Simulation summary

YAlO3 (yttrium orthoaluminate) in #167 by AM05 → volume of the conventional unit cell (hexagonal axes) 301.9 Å³, number of atoms in the cell 30
InGa2AlSb4 in #82 by vdW-DF-cx → volume of the conventional unit cell 496.8 Å³, number of formula units Z 2
Mo6Ru7 in #166 by HSE06 → volume of the conventional unit cell (hexagonal axes, Z = 3) 569.3 Å³
Sc5BN6 in #10 by r2SCAN0 → volume of the conventional unit cell (Z = 1) 126.5 Å³